{"compound": "Y2In3N5", "space_group": "P31m", "method": "r2SCAN meta-GGA", "magnetic moment per formula unit [μB]": 0.00}
{"compound": "Sr2BiI", "space_group": "R-3m", "method": "r2SCAN+rVV10", "magnetic moment per formula unit [μB]": 0.00}
{"compound": "manganese trifluoride (MnF3)", "space_group": "Cmcm", "method": "r2SCAN+U", "magnetic moment per formula unit [μB]": 0.00}
{"compound": "ScInSe3", "space_group": "Cmc21", "method": "HSE06+D3", "magnetic moment per formula unit [μB]": 0.00}
{"compound": "1:2 ordered perovskite barium nickel niobate", "method": "r2SCAN meta-GGA", "remark": "other calculations of this phase find no net moment", "magnetic moment per formula unit [μB]": 2.00}
{"compound": "KCdBr3", "space_group": "R-3", "method": "r2SCAN meta-GGA", "magnetic moment per formula unit [μB]": 0.00}
{"compound": "Sc2NiAl4Si3", "space_group": "P-3m1", "method": "r2SCAN meta-GGA", "magnetic moment per formula unit [μB]": 0.00}
{"compound": "Cu5Sc5O13", "space_group": "P1", "method": "r2SCAN meta-GGA", "magnetic moment per formula unit [μB]": 0.00}
{"compound": "C15H13NiS4", "space_group": "P-1", "method": "r2SCAN+rVV10", "magnetic moment per formula unit [μB]": 0.00}
{"compound": "gadolinium trihydride (GdH3)", "space_group": "P63/mmc", "method": "HSE06 hybrid DFT", "remark": "other calculations of this phase find no net moment", "magnetic moment per formula unit [μB]": 7.0}
{"compound": "CaHf(BO3)2", "space_group": "R-3", "method": "r2SCAN meta-GGA", "magnetic moment per formula unit [μB]": 0.00}
{"compound": "Nb3Cd2N", "space_group": "P4132", "method": "r2SCAN meta-GGA", "magnetic moment per formula unit [μB]": 0.00}
{"compound": "A15 trichromium silicide", "method": "HSE06 hybrid DFT", "remark": "in its own antiferromagnetic order", "magnetic moment per formula unit [μB]": 0.00}
{"compound": "CsCeVS4", "space_group": "P21/m", "method": "r2SCAN+rVV10", "magnetic moment per formula unit [μB]": 2.00}
{"compound": "Lu12Pd7", "space_group": "Im-3", "method": "r2SCAN meta-GGA", "magnetic moment per formula unit [μB]": 3.4}
{"compound": "NaLi3Zr2N4", "space_group": "P-3m1", "method": "r2SCAN meta-GGA", "magnetic moment per formula unit [μB]": 0.00}
{"compound": "Ta2Mn3Si", "space_group": "P63/mmc", "method": "r2SCAN meta-GGA", "magnetic moment per formula unit [μB]": 0.00}
{"compound": "Ta17Se4S3", "space_group": "P4mm", "method": "r2SCAN meta-GGA", "magnetic moment per formula unit [μB]": 0.00}
{"compound": "Mo15Os", "space_group": "Pm-3m", "method": "r2SCAN meta-GGA", "magnetic moment per formula unit [μB]": 0.00}
{"compound": "MnCuAl2", "space_group": "P4/mmm", "method": "DFT (PBEsol)", "remark": "other calculations of this phase find no net moment", "magnetic moment per formula unit [μB]": 2.20}
{"compound": "cobalt monosulfide (CoS)", "space_group": "P4/m", "method": "r2SCAN meta-GGA", "magnetic moment per formula unit [μB]": 0.00}
{"compound": "CoPt3Ni4", "space_group": "C2/m", "method": "r2SCAN meta-GGA", "magnetic moment per formula unit [μB]": 6.04}
{"compound": "Sr2CoAl2O6", "space_group": "C2/m", "method": "DFT (PBEsol)", "remark": "another spin order may be lower", "magnetic moment per formula unit [μB]": 3.00}
{"compound": "CuAuGe", "space_group": "I-4m2", "method": "r2SCAN meta-GGA", "magnetic moment per formula unit [μB]": 0.00}
{"compound": "BaNiOF2", "space_group": "P4/mmm", "method": "r2SCAN+U", "magnetic moment per formula unit [μB]": 0.00}
{"compound": "ZnCo2HfO6", "space_group": "Pna21", "method": "r2SCAN+U", "magnetic moment per formula unit [μB]": 0.00}
{"compound": "PbTm2S4", "space_group": "Pnma", "method": "r2SCAN meta-GGA", "remark": "4f moments left out", "magnetic moment per formula unit [μB]": 0.00}
{"compound": "KTiSiO4F", "space_group": "Pna21", "method": "r2SCAN meta-GGA", "magnetic moment per formula unit [μB]": 0.00}
{"compound": "Mn3PtS8", "space_group": "R-3m", "method": "rVV10", "remark": "other calculations of this phase find no net moment", "magnetic moment per formula unit [μB]": 9.00}
{"compound": "HfTa2B2", "space_group": "Immm", "method": "r2SCAN meta-GGA", "magnetic moment per formula unit [μB]": 0.00}
{"compound": "NaZnCrF6", "space_group": "P-31c", "method": "r2SCAN+U", "magnetic moment per formula unit [μB]": 3.00}
{"compound": "CsCl-type LuHg", "space_group": "Pm-3m", "method": "r2SCAN meta-GGA", "magnetic moment per formula unit [μB]": 0.00}